Pd5InSi in P4/mmm / r2SCAN / volume of the unit cell (Z = 1) 109.5 Å³ / volume per atom 15.65 Å³
Pb3SnTe4 in P4/mmm / r²SCAN+rVV10 / volume of the unit cell 268.7 Å³ / number of formula units Z 1
L10 iron platinum / BEEF-vdW / volume of the unit cell 28.44 Å³ / number of atoms in the cell 2
MnPdS2 in R-3m / PBEsol / volume of the unit cell (hexagonal axes, 12 atoms) 182.1 Å³ / volume per atom 15.18 Å³